Simulation summary

Calculations on CsSe3TeTl (space group Cmcm) with r2SCAN+rVV10 yield an electrons per atom (filled shells, Cs 5p) of 6.0, a band centre from the valence band top (filled shells, Cs 5p) of -8.60 eV, an electrons per atom (filled shells, Tl 6s) of 2.0, a band centre from the valence band top (filled shells, Tl 6s) of -4.58 eV, an electrons per atom (filled shells, Tl 6p) of 1.0 and an electrons per atom (filled shells, Te 5s) of 1.8.

With r2SCAN+rVV10, we obtain for I6InRb2Sb (space group R3) an electrons per atom (filled shells, Rb 4p) of 6.0, a band centre from the valence band top (filled shells, Rb 4p) of -12.14 eV, an electrons per atom (filled shells, In 5s) of 1.8, a band centre from the valence band top (filled shells, In 5s) of -4.13 eV, an electrons per atom (filled shells, In 5p) of 1.2 and an electrons per atom (filled shells, Sb 5s) of 2.0.

With r2SCAN+rVV10, we obtain for C16H12N2O5Pb (space group C2/c) an electrons per atom (filled shells, N 2p) of 3.5, a band centre from the valence band top (filled shells, N 2p) of -4.85 eV, an electrons per atom (filled shells, H 1s) of 0.7, a band centre from the valence band top (filled shells, H 1s) of -6.08 eV, an electrons per atom (filled shells, Pb 6s) of 1.9 and a band centre from the valence band top (filled shells, Pb 6s) of -5.28 eV.

With r2SCAN, we obtain for InNa4O6Sb (space group C2) an electrons per atom (filled shells, In 5s) of 0.6, a band centre from the valence band top (filled shells, In 5s) of -4.19 eV, an electrons per atom (filled shells, In 5p) of 0.8, a band centre from the valence band top (filled shells, In 5p) of -2.51 eV, an electrons per atom (filled shells, Sb 5s) of 0.7 and a band centre from the valence band top (filled shells, Sb 5s) of -6.97 eV.